DFT results

orthorhombic HfTi2Sb in Cmcm was studied in DFT-PBEsol, where its volume of the unit cell equals 303.5 Å³ and its number of formula units Z equals 4.
Within vdW-DF2, rhombohedral SrCu in R-3m is found to have a volume of the unit cell (hexagonal axes, Z = 6) of 391.0 Å³ and a volume per atom of 32.59 Å³.
Within MACE-MPA-0 (machine-learned potential), tetragonal TaVWRu in P4mm is found to have a cell volume (Z = 1) of 61.83 Å³ and a volume per atom of 15.46 Å³.
Within DFT-r2SCAN, tetragonal La4ScZn5 in P4/mmm is found to have a cell volume V (Z = 1) of 246.9 Å³.
orthorhombic barium gallate in Ama2 was studied in DFT-PBEsol, where its unit cell volume equals 436.9 Å³ and its number of atoms in the cell equals 28.
Within DFT-HSE06, hexagonal Y2Ge3O9 in P6_3/mcm is found to have a unit cell volume of 406.3 Å³, a number of formula units Z of 2 and a volume per atom of 14.51 Å³.
Within DFT-PBEsol, W2IrPt in Pmm2 is found to have a conventional cell volume (4 atoms) of 59.43 Å³.
orthorhombic NaTiF4 in Cmmm was studied in DFT-r2SCAN, where its unit cell volume (12 atoms) equals 157.6 Å³.
Within PET-OMAD-S (machine-learned potential), orthorhombic HfTe3Se in Ama2 is found to have a cell volume V (20 atoms) of 576.8 Å³.
Within PET-MAD-S 1.6 (machine-learned potential), AuAsF4 in Cmmm is found to have a cell volume V (Z = 2) of 195.4 Å³.
MoC in F-43m was studied in DFT-PBE, where its volume of the conventional unit cell (Z = 4) equals 103.8 Å³.
C10H4ClNO2S2 in Pnma was studied in r2SCAN+rVV10, where its conventional cell volume equals 939.2 Å³ and its number of formula units Z equals 4.
tetragonal Hf2ReRh in P4/mmm was studied in rSCAN, where its conventional cell volume (Z = 1) equals 69.18 Å³ and its volume per atom equals 17.30 Å³.
tetragonal Ta4MnSi in P4/mcc was studied in SevenNet-l3i5 (machine-learned potential), where its cell volume V (12 atoms) equals 194.5 Å³.
Hg2STe in Pmc21 was studied in DFT-r2SCAN, where its unit-cell volume (8 atoms) equals 245.1 Å³.
Hf2FePt3 in R-3m was studied in DFT-PBEsol, where its volume of the conventional unit cell (hexagonal axes) equals 289.8 Å³ and its number of formula units Z equals 3.
monoclinic Sc2MnNiO6 in P2_1/c was studied in DFT-r2SCAN (remark: not the ground state), where its conventional cell volume equals 195.6 Å³ and its number of atoms in the cell equals 20.
Within PET-OMat-S (machine-learned potential), CaZnPH in Cmc21 is found to have a unit cell volume (Z = 4) of 270.3 Å³.
Within DFT-HSE06, cubic Cs2GeBr6 in Fm-3m is found to have a unit cell volume of 1328 Å³, a number of atoms in the cell of 36 and a volume per atom of 36.90 Å³.
Within MACE-MPA-0 (machine-learned potential), monoclinic Ta4WC5 in C2/m is found to have a volume of the conventional unit cell of 221.0 Å³ and a number of formula units Z of 2.
Within DFT-r2SCAN, tetragonal Mg4Ag3AuSb4 in I-4c2 is found to have a volume of the conventional unit cell of 1074 Å³, a number of atoms in the cell of 48 and a volume per atom of 22.37 Å³.
Within DFT-r2SCAN, cubic ThAuPb in F-43m is found to have a cell volume (Z = 4) of 341.9 Å³.
Within DFT-PBE, rhombohedral Zn2SSe in R3m is found to have a unit cell volume (hexagonal axes) of 260.6 Å³, a number of formula units Z of 3 and a volume per atom of 21.72 Å³.
monoclinic InAlTe3 in P2_1/c was studied in DFT-r2SCAN, where its volume of the conventional unit cell (20 atoms) equals 700.0 Å³.
Within PBE+D3(BJ), monoclinic TiSnS4 in P2/m is found to have a unit cell volume (6 atoms) of 123.0 Å³.
Within DFT-r2SCAN, hexagonal Ru3Pd in P-6m2 is found to have a cell volume of 55.44 Å³ and a number of atoms in the cell of 4.
Within DFT-r2SCAN, tetragonal La2Si in I4/mcm is found to have a unit cell volume of 368.8 Å³ and a number of atoms in the cell of 12.
β-magnesium silicide was studied in DFT-PBEsol, where its unit-cell volume equals 253.0 Å³ and its number of atoms in the cell equals 12.
tetragonal TiCoNiAl in P4mm was studied in MACE-MPA-0 (machine-learned potential), where its cell volume V equals 50.60 Å³, its number of formula units Z equals 1 and its volume per atom equals 12.65 Å³.
Within MACE-MPA-0 (machine-learned potential), NbAs2 in Pa-3 is found to have a cell volume V of 261.6 Å³, a number of atoms in the cell of 12 and a volume per atom of 21.80 Å³.
monoclinic GeSn2N4 in P2_1/m was studied in DFT-PBE, where its unit-cell volume equals 221.8 Å³, its number of formula units Z equals 2 and its volume per atom equals 15.85 Å³.
Within SevenNet-l3i5 (machine-learned potential), Mg2Sc2Pd in I4/mmm is found to have a volume of the unit cell (10 atoms) of 216.3 Å³.